| Compound | Symmetry | Functional | Mean imaginary dielectric constant ε₂ due to interband transitions at wavelengths of 800 to 2500 nm |
|---|---|---|---|
| Ti5BBi3 | P6_3/mcm, #193 | r2SCAN | 37 |
| Zr-Ga-Bi compound Zr5Ga2Bi | I4/mcm, #140 | r2SCAN | 31 |
| TiIrZn3 | P21/m | r2SCAN | 43 |
| La2NbIr4Ge3 (lanthanum niobium iridium germanide) | P-4m2, #115 | r2SCAN | 28 |
| CoPd2Se4 | Imma | r2SCAN | 29 |
| CrIrO4 (chromium iridium oxide) | Cmmm, #65 | r2SCAN+U | 11 |
| Mg-Rh-Ga compound MgRh4Ga3 | R-3m, #166 | r2SCAN | 19 |
| Mg-Ti-In compound Mg2TiIn4 | I4/mmm, #139 | r2SCAN | 27 |
| Ag15In4Sn | P4/mmm | r2SCAN | 27 |
| Rh-Ga compound Rh2Ga3 | I4/mmm, #139 | r2SCAN | 31 |
| Ca-Ag-Au-Ga compound CaAgAu2Ga | I-4m2, #119 | r2SCAN | 38 |
| CaZn3Al4 | P4/mmm | r2SCAN | 29 |